Calculated properties

* Br3F (Cm): r²SCAN+rVV10 calculated Kane energy at the minimum direct band gap 0.06 eV
* CdCs2Se4Ti (Imm2): DFT (r2SCAN) calculated Kane energy at the minimum direct band gap 0.00 eV
* HgO (mercury oxide) (P4_2/ncm), gap: HSE06, wavelength: 589, thickness: 500: DFT (r2SCAN) calculated Kane energy at the minimum direct band gap 0.00 eV
* ordered GeTe0.5Se0.5 (R3m): DFT (r2SCAN) calculated Kane energy at the minimum direct band gap 2.22 eV
* LiScO2 (lithium scandium oxide) (I4_1/amd), gap: HSE06, wavelength: 589, thickness: 500: r²SCAN+rVV10 calculated Kane energy at the minimum direct band gap 0.00 eV
* MnHfF6 (Pmn21), gap: HSE06, wavelength: 589, thickness: 500: r²SCAN+U calculated Kane energy at the minimum direct band gap 0.01 eV
* beta-gallium(II) selenide: r²SCAN+rVV10 calculated Kane energy at the minimum direct band gap 2.80 eV
* GeTe (germanium monotelluride) (Pnma): r²SCAN+rVV10 calculated Kane energy at the minimum direct band gap 0.03 eV